Computed values

crystal & symmetry & system & theory & result \\
\hline
hexagonal perovskite Ba$_{5}$Ta$_{4}$O$_{15}$ & - & - & G₀W₀@r²SCAN, with spin-orbit coupling where it matters, at 300 K & p-type DOS effective mass m$_{d}$* at the G₀W₀ level 4.60 m0 \\
Ru7Ir & Fmm2 & - & HSE06 & density of states within about 0.2 eV of the Fermi energy 0.629 states/eV per atom \\
CuInGeS4 & I-4 & - & r2SCAN & vibrational free energy F$_{vib}$ at T = 50 K 39 meV per atom; vibrational free energy F$_{vib}$ at T = 100 K 35 meV per atom; vibrational free energy F$_{vib}$ at T = 200 K 17 meV per atom; vibrational free energy F$_{vib}$ at T = 298 K -10 meV per atom; vibrational free energy F$_{vib}$ at T = 600 K -135 meV per atom; vibrational free energy F$_{vib}$ at T = 1000 K -359 meV per atom \\
defect chalcopyrite zinc thiogallate & - & - & r2SCAN & calculated band gap 2.92 eV \\
Mg$_{3}$Se$_{2}$Te & Imm2 & - & LDA & wavenumber of the lowest-lying optical phonon at the Brillouin zone centre (negative if imaginary) 56.04 cm^-1 \\
Rb$_{2}$SeCl$_{4}$I$_{2}$ & I4/mmm & - & PET-MAD-S 1.6 (machine-learned potential) & Γ-point frequency of the computational cell's topmost phonon branch 258.4 cm^-1 \\
Tl$_{2}$PdHgCl$_{6}$ & C2/m & shear strain of +3% between the [001] and [010] directions & PET-MAD-S 1.6 (machine-learned potential) & total energy per atom referenced to zero strain 0.587 meV per atom; shearing stress 0.212 GPa \\
Ba$_{2}$ZnBi$_{2}$ & Cmc2$_{1}$ & - & r²SCAN+rVV10 & electron DOS effective mass 0.087 m0; effective conduction band density of states (300 K) 6.4e+17 cm⁻³; CB1–CB2 separation 0.79 eV; effective hole mass 0.24 m0; hole density-of-states effective mass 0.32 m0; 300 K effective density of valence-band states N$_{V}$ 4.6e+18 cm⁻³ \\